r2SCAN meta-GGA gives Cr4AlB4 [Immm] a magnetization M of 0.00 μB/atom. r2SCAN meta-GGA predicts that Ca2NiGa [R3m] has a plasma frequency along the a axis of 4.7 eV and a ħω_p,c of 4.1 eV. DFT-LDA predicts that Ba2ZrNbO6 [Fm-3m, No. 225] has a lowest zone-center optical phonon frequency (negative if imaginary) of 86.37 1/cm. DFT (PBEsol) gives Ni2Be [I4/mmm, No. 139] a shear modulus G of 104 GPa and an elastic modulus (E) of 268 GPa. r2SCAN with HSE06 band edges gives Ba vacancy in Ba5SrO6 [C2/m] (site 4g at 0 0.34 0, in the growth that favours it most) (remark: further charges may be stable) an energy of defect formation with the Fermi level at the gap centre of 0.19 eV. r2SCAN with HSE06 band edges predicts that the point defect F(O) in alpha-CaSiO3 [C2/c, No. 15] (site 8f at 0.15 0.15 0.19, in the growth that favours it most) has an energy of defect formation with the Fermi level at the gap centre of 0.11 eV. r2SCAN+rVV10 gives a-Si0.91Sr0.09O1.342N0.379 (remark: a learned potential made the glass) a mass density (ρ) of 2.730 g/cm3, an elastic modulus (E) of 103.923 GPa, a mean number of nearest neighbours around a cation of 4.270, a bond length averaged over all bonds of 1.809 angstrom and a formation energy of -2.522 eV per atom. PBEsol+D3(BJ) predicts that MgSn8 [I4/mmm] has a density of states within about 0.2 eV of the Fermi energy of 0.496 states/eV per atom. r2SCAN meta-GGA predicts that Ti2AgZn [P4mm, No. 99] has a width of the hyperbolic frequency range of 0.00 eV and an average interband ε₂ between 800 and 2500 nm of 39. DFT (PBEsol) predicts that LaRuNiP2 [I-4m2, No. 119] (remark: without LO-TO splitting) has a highest phonon wavenumber at q = 0 (without LO–TO splitting) of 381 1/cm. r2SCAN meta-GGA gives the dilute point defect O(N) in Ti4C3N [Pm-3m, No. 221] a solution energy at the solubility limit of 0.04 eV and a relaxation volume ΔV_rel of 0.6 Å³ per solute atom. r2SCAN meta-GGA gives Ti8Ga2C3N3 [P-3m1, No. 164] a L* of 79, a CIELAB a* of 2, a CIELAB b* (+ yellow, − blue) of 8 and a chroma C* of 8. HSEsol predicts that Cd5BeSe6 [C2, No. 5] (no spin) has a calculated bandgap of 1.80 eV. HSE06 hybrid DFT gives the point defect Mo(As) in SrAs2O6 [P-31m, No. 162] a (+1/0) charge transition level above the VBM of 2.75 eV and a (+1/0) charge transition level below the CBM of 2.84 eV. HSE06 hybrid DFT predicts that Na3LaO3 [Pm-3m, No. 221] has a calculated smallest valence-to-conduction band separation at the same k-point of 2.33 eV. r2SCAN meta-GGA gives Pd4Cu3As [I4/mmm, No. 139] a cell volume per atom of 13.7 Å3/atom.